Computed values

Crystal; Symmetry; Case; Functional; Remark; Result
a-TiHfNbOx (Ti:Hf:Nb = 53:38:9); -; -; r²SCAN with HSE06's shift; a learned potential made the glass; "computed Tauc gap 4.123 eV; refractive index at 633 nm 2.275"
cubic Sm₃Rh₄Ge₁₃; Pm3̄n, no. 223; -; DFT-r2SCAN; -; states at the Fermi level 0.27 per eV per atom
orthorhombic Fe₆CoIr; Cmmm, no. 65; -; DFT-r2SCAN; -; "magnetisation 2.32 T; spin polarisation at Fermi level -16 %"
trigonal Na₃CrCl₆; P3̄1c, no. 163; -; r²SCAN+U; -; "Curie temperature 1.4 K; mean field temperature 2.0 K; Curie Weiss temperature 2.0 K; magnon bandwidth 0.75 meV; spin wave stiffness 2.1 meV Å²; exchange stiffness 0.01 pJ/m"
orthorhombic NiIn₃; Pnma, no. 62; -; DFT-r2SCAN; -; states at the Fermi level 0.34 per eV per atom
cubic ZnSn₃O₄; Fm3̄m, no. 225; -; an independent-particle absorption spectrum (r²SCAN, shifted to HSE06's gap); -; "computed height of the onset of absorption above the band gap 0.74 eV; birefringence at 589 nm 0.000; refractive index at 589 nm 2.79"
orthorhombic SrLa₂Te₄; Imma, no. 74; -; r²SCAN+rVV10; -; "electrons per atom (filled shells, La 5d) 1.8; electrons per atom (filled shells, La 4f) 0.2; band centre from the valence band top (filled shells, La 4f) -0.89 eV; electrons per atom (filled shells, Te 5s) 1.8; band centre from the valence band top (filled shells, Te 5s) -9.86 eV; electrons per atom (filled shells, Te 5p) 4.8"
Sn2TaNbTe4; P-6m2; -; r²SCAN+rVV10; -; energy of formation -0.3 eV per atom
NaSnP; P63mc; electrons; HSE06+SOC; -; "highest power factor over relaxation time (300 K) 14 ×10¹⁰ W/(m K² s); highest power factor over relaxation time (600 K) 39 ×10¹⁰ W/(m K² s); highest power factor over relaxation time (900 K) 65 ×10¹⁰ W/(m K² s)"
C12H6Li2O4; P21/c; -; r²SCAN+rVV10 shifted to the HSE06 gap; -; "refractive index at long wavelengths 1.92; electronic permittivity 3.67; refractive index at 589 nm 2.02; birefringence at long wavelengths 0.574; birefringence at 589 nm 0.706; Abbe number 10"
RaCo2CmO5; P4/mmm; -; DFT-HSE06; -; "sizes of the largest moments within atomic spheres (Cm) 6.51 μB; sizes of the largest moments within atomic spheres (Co) 2.27 μB"
YAgS2; R-3m; -; r²SCAN+rVV10; -; energy of formation -1.5 eV per atom
Cu2InTe3; Cc; -; r²SCAN+rVV10; -; volume 28 Å³ per atom
orthorhombic Ba₂PmInS₅; Cmc2₁, no. 36; -; r²SCAN+rVV10; -; "electron mass (along a) 0.22 m_e; electron mass (along c) 0.39 m_e; electron mass (along b) 0.66 m_e"
orthorhombic CdCr₃S₄; Pmn2₁, no. 31; -; DFT-HSE06; -; computed least direct gap 1.44 eV
orthorhombic Cd₂Pb₂SSe₂Te; Amm2, no. 38; -; DFT-r2SCAN; doubtful; hole mass (harmonic mean over directions) 0.665 m_e